First-principles data

According to DFT (r2SCAN), Mg₃Mn₂Mo₇N₁₄OZn₃ in #156 (remark: without scattering by electrons or spins) has a mean κ_lat at 300 K with no phonon–isotope scattering (r2SCAN phonon BTE) of 17.82 W m⁻¹ K⁻¹.